Computed values

Calculations on GaAlSb2 (space group P-4m2) with PBEsol yield a lowest optical phonon at the zone centre (negative if imaginary) of 56.21 cm⁻¹, a mean linear thermal expansion coefficient at 300 K of 5.089 10⁻⁶/K, a mean Grüneisen parameter at 300 K of 0.604, a heat capacity at constant pressure at 300 K of 93.40 J/(mol K) and an entropy at 298.15 K of 144.32 J/(mol K).

Calculations on BaSrAuSb (space group F-43m) with r2SCAN yield a lowest optical phonon at the zone centre (negative if imaginary) of 42.21 cm⁻¹, a mean linear thermal expansion coefficient at 300 K of 20.66 10⁻⁶/K, a mean Grüneisen parameter at 300 K of 1.878, a heat capacity at constant pressure at 300 K of 102.00 J/(mol K) and an entropy at 298.15 K of 214.52 J/(mol K).

Calculations on In3GaAl2P6 (space group Pmm2) with PET-OMAD-S (machine-learned potential) yield a lowest optical phonon at the zone centre (negative if imaginary) of 52.02 cm⁻¹, a mean linear thermal expansion coefficient at 300 K of 3.317 10⁻⁶/K, a mean Grüneisen parameter at 300 K of 0.451, a heat capacity at constant pressure at 300 K of 263.8 J/(mol K) and an entropy at 298.15 K of 343.3 J/(mol K).

With PBEsol, we obtain for Co2HfSi2 (space group I4/mmm) (at p = 4 GPa) a lowest optical phonon at the zone centre (negative if imaginary) of 149.4 cm⁻¹, a mean linear thermal expansion coefficient at 300 K of 6.870 10⁻⁶/K, a mean Grüneisen parameter at 300 K of 1.660, a heat capacity at constant pressure at 300 K of 107.70 J/(mol K) and an entropy at 298.15 K of 118.60 J/(mol K).